DFT results

Calculations on intermetallic LaRh3Al2 (P6/mmm, no. 191) with r2SCAN yield a ρλ figure of merit for c-axis transport of 5.490 10⁻¹⁶ Ω m².
With r2SCAN, we obtain for TaAs2 (P4/nmm) a ρλ figure of merit for c-axis transport of 32.24 10⁻¹⁶ Ω m².
With r2SCAN, we obtain for intermetallic TiTaHfRu3 (P3m1, no. 156) a ρλ figure of merit for c-axis transport of 13.14 10⁻¹⁶ Ω m².
With PBEsol, we obtain for barium silicide (BaSi2) (P63/mmc, no. 194) (at the lattice parameters of SrSi2) a ρλ figure of merit for c-axis transport of 23.24 10⁻¹⁶ Ω m².
With r2SCAN, we obtain for lanthanum platinum antimonide (LaPtSb) (I41md, no. 109) a ρλ figure of merit for c-axis transport of 64.41 10⁻¹⁶ Ω m².
Calculations on YSi2Ge2 (P-3m1, no. 164) with r2SCAN yield a ρλ figure of merit for c-axis transport of 14.81 10⁻¹⁶ Ω m².
Calculations on CaRhSi (P4/nmm) with r2SCAN yield a ρλ figure of merit for c-axis transport of 20.09 10⁻¹⁶ Ω m².
Calculations on Sc3Zn2Cd (P4/mmm) (on the lattice of Sc3Zn2In) with r2SCAN yield a ρλ figure of merit for c-axis transport of 13.67 10⁻¹⁶ Ω m².
With r2SCAN, we obtain for intermetallic Hf3NbPd2 (P4mm, no. 99) a ρλ figure of merit for c-axis transport of 21.89 10⁻¹⁶ Ω m².
With r2SCAN, we obtain for intermetallic ZnZr3Ti2 (P4/mmm, no. 123) (at the lattice parameters of MgZr3Ti2) a ρλ figure of merit for c-axis transport of 27.81 10⁻¹⁶ Ω m².
With r2SCAN, we obtain for strontium copper silicide (SrCuSi) (P63/mmc, no. 194) (remark: doubtful: two programs disagree under PBEsol) a ρλ figure of merit for c-axis transport of 140.0 10⁻¹⁶ Ω m².